Rh3Sn2Ge [Cmcm]
functional: r2SCAN
G-modulus: 50.8 GPa
elastic modulus: 138 GPa
Poisson's ratio (μ): 0.35
ρ_calc: 9.67 g/cm³
bulk modulus of elasticity: 157 GPa
elastic anisotropy index Aᵁ: 3.0

SrZrF6(111) slab [Cmme], top layer F, then F and ZrF, from the bulk band edges
functional: HSE06
VBM depth below vacuum: 10.57 eV

AgCuIn2S4(110) slab [I-4], top layer S, then AgIn, from the bulk band edges
functional: r2SCAN
VBM depth below vacuum: 5.42 eV

Ga2O3 [Pbcn], at 300 K
functional: r2SCAN
a-axis phonon thermal conductivity κph: 9.4 W/m-K
lattice contribution to the b-axis thermal conductivity: 10 W/m-K
κ_lat (c axis): 8.9 W/m-K
measured: Ga2O3 (β, C2/m): thermal conductivity 0.2 W/(cm K), thermal conductivity 21 W/(m K)

NaLiSc2Hf4S12 [Cm]
functional: r2SCAN
ρ_calc: 4.39 g/cm³
energy relative to competing phases: 8 meV per atom
cohesive energy of the solid: 5.47 eV/atom

LaMg11Ag(010) slab [C2/m], top layer 2 Mg, then 2 Mg and LaMgAg
functional: r2SCAN
work function Φ: 3.67 eV

WS2/ZrS2 vdW heterojunction
functional: r2SCAN+rVV10 with HSE06 band edges
remark: this method failed a lab check: barrier for holes
valence band offset Ev(ZrS2) − Ev(WS2): -1.121 eV

UMn4Al8 [I4/mmm]
functional: r2SCAN
DOS at the Fermi level (SOC included): 0.47 per eV per atom

Sr4Mg3Al5 [P63/mmc]
functional: r2SCAN
EFG Vzz (Mg): 0.98 ×10²¹ V/m²
Mg quadrupolar asymmetry parameter ηQ: 0.40
modulus of the magnesium nuclear quadrupole coupling e²Qq/h: 4.72 MHz
highest zero-field quadrupole resonance frequency of the Mg nuclei: 1.38 MHz

Co2AlSi [Fm-3m]
functional: r2SCAN
area-averaged γ of the equilibrium crystal shape (ECS): 1.95 J m⁻²
flatness of the Wulff construction: 1
particle elongation (Gibbs–Wulff construction): 1
sphericity of the equilibrium crystal shape: 0.90
formation energy of a 5-nanometer particle: -0.342 eV/atom

Sn3(BF4)F5 [P21/c]
functional: r2SCAN+rVV10
EFG Vzz (B): -0.28 ×10²¹ V/m²
B quadrupolar asymmetry parameter ηQ: 0.27
modulus of the boron nuclear quadrupole coupling e²Qq/h: 0.272 MHz
highest zero-field quadrupole resonance frequency of the B nuclei: 0.138 MHz

Sr2NiRh [R3m]
functional: r2SCAN
remark: the magnetic order is undecided
net magnetization: 0.00 Bohr magnetons per atom